DFT results

r2SCAN with HSE06 band edges predicts that F_O in Li3SbO4 [P2/c] (at (0.26, 0.14, 0.02), Wyckoff 4g, synthesis conditions most conducive to this defect) has a defect formation energy ΔH_D,q (q = +1, E_F = E_V) of -2.32 eV, a defect formation energy ΔH_D,q (q = 0, E_F = E_V) of 1.89 eV and a defect formation energy ΔH_D,q (q = -1, E_F = E_V) of 5.59 eV.
r2SCAN with HSE06 band edges predicts that N_O in Mg2Mo3O8 [P6_3mc] (2a site at x = 0, y = 0, z = 0.05, growth conditions giving the lowest defect formation energy) has a defect formation energy ΔH_D,q (q = -1, E_F = E_V) of 2.78 eV.
r2SCAN+rVV10 with HSE06 band edges predicts that V_Bi in Sr2MgBiSb [Cmc2_1] (at the defect's most favorable μ limit) has a defect formation energy ΔH_D,q (q = +3, E_F = E_V) of 1.28 eV, a defect formation energy ΔH_D,q (q = +2, E_F = E_V) of 0.55 eV, a defect formation energy ΔH_D,q (q = +1, E_F = E_V) of 0.64 eV, a defect formation energy ΔH_D,q (q = 0, E_F = E_V) of 1.62 eV, a defect formation energy ΔH_D,q (q = -1, E_F = E_V) of 3.03 eV and a defect formation energy ΔH_D,q (q = -2, E_F = E_V) of 4.54 eV.
r2SCAN with HSE06 band edges gives interstitial O in SrCu2O2 [I41/amd] (in the growth that favours it most) a defect formation energy ΔH_D,q (q = -1, E_F = E_V) of 2.77 eV and a defect formation energy ΔH_D,q (q = -2, E_F = E_V) of 5.38 eV.
r2SCAN with HSE06 band edges predicts that Al_Ti in Sr4Zr3TiO12 [P-1] (at the defect's most favorable μ limit) (remark: further charges may be stable) has a defect formation energy ΔH_D,q (q = -1, E_F = E_V) of 2.15 eV.
r2SCAN with HSE06 band edges gives Cl_O in Sr6TiO8 [Fm-3m] (lattice site 24e (0.2, 0, 0), growth environment where the defect forms most readily) (remark: further charges may be stable) a defect formation energy ΔH_D,q (q = +1, E_F = E_V) of -3.62 eV.
r2SCAN with HSE06 band edges gives N_O in aragonite (CaCO3) (Wyckoff position 8d at (0.09, 0.03, 0.82), chemical potential limit that minimizes the defect formation energy) (remark: further charges may be stable) a defect formation energy ΔH_D,q (q = 0, E_F = E_V) of 2.70 eV and a defect formation energy ΔH_D,q (q = -1, E_F = E_V) of 5.46 eV.
r2SCAN with HSE06 band edges predicts that Li_Be in antifluorite Be2C (at the defect's most favorable μ limit) has a defect formation energy ΔH_D,q (q = 0, E_F = E_V) of 1.41 eV and a defect formation energy ΔH_D,q (q = -1, E_F = E_V) of 1.46 eV.
r2SCAN with HSE06 band edges predicts that Y on Ca's site in CaH2P2O7 [C2/c] (in the growth that favours it most) (remark: further charges may be stable) has a defect formation energy ΔH_D,q (q = +1, E_F = E_V) of -2.78 eV and a defect formation energy ΔH_D,q (q = -1, E_F = E_V) of 8.08 eV.
r2SCAN with HSE06 band edges gives H_i in wurtzite-derived Zn3WN4 (at the defect's most favorable μ limit) a defect formation energy ΔH_D,q (q = +1, E_F = E_V) of -0.42 eV and a defect formation energy ΔH_D,q (q = -1, E_F = E_V) of 4.77 eV.
r2SCAN+rVV10 with HSE06 band edges gives Sb_Te in antifluorite K2Te (at the defect's most favorable μ limit) a defect formation energy ΔH_D,q (q = +2, E_F = E_V) of 0.49 eV, a defect formation energy ΔH_D,q (q = +1, E_F = E_V) of 0.20 eV, a defect formation energy ΔH_D,q (q = 0, E_F = E_V) of 0.77 eV and a defect formation energy ΔH_D,q (q = -1, E_F = E_V) of 2.73 eV.
r2SCAN with HSE06 band edges gives C_O in moganite (SiO2) (8f site at (0.21, 0.43, 0.69), most favorable growth conditions for the defect) (remark: further charges may be stable) a defect formation energy ΔH_D,q (q = +1, E_F = E_V) of 2.56 eV, a defect formation energy ΔH_D,q (q = 0, E_F = E_V) of 4.01 eV and a defect formation energy ΔH_D,q (q = -1, E_F = E_V) of 9.04 eV.
r2SCAN+rVV10 with HSE06 band edges gives Mg_Cu in sulvanite-type Cu3NbTe4 (at the defect's most favorable μ limit) (remark: further charges may be stable) a defect formation energy ΔH_D,q (q = +1, E_F = E_V) of 0.39 eV and a defect formation energy ΔH_D,q (q = 0, E_F = E_V) of 1.41 eV.
r2SCAN with HSE06 band edges gives Pb_i in Pb6B10O21 [P-1] (at the defect's most favorable μ limit) a defect formation energy ΔH_D,q (q = +4, E_F = E_V) of -1.34 eV, a defect formation energy ΔH_D,q (q = +3, E_F = E_V) of -1.56 eV, a defect formation energy ΔH_D,q (q = +2, E_F = E_V) of -1.75 eV, a defect formation energy ΔH_D,q (q = +1, E_F = E_V) of 0.64 eV, a defect formation energy ΔH_D,q (q = 0, E_F = E_V) of 3.10 eV and a defect formation energy ΔH_D,q (q = -1, E_F = E_V) of 6.11 eV.
r2SCAN with HSE06 band edges gives V_N in Sr2NF [Fd-3m] (at the defect's most favorable μ limit) a defect formation energy ΔH_D,q (q = +3, E_F = E_V) of -2.13 eV, a defect formation energy ΔH_D,q (q = +2, E_F = E_V) of -2.03 eV, a defect formation energy ΔH_D,q (q = +1, E_F = E_V) of -0.72 eV and a defect formation energy ΔH_D,q (q = 0, E_F = E_V) of 1.72 eV.
r2SCAN with HSE06 band edges predicts that Zn_i in Zn2TiO4 [P4_322] (at the defect's most favorable μ limit) (remark: further charges may be stable) has a defect formation energy ΔH_D,q (q = +2, E_F = E_V) of -3.56 eV.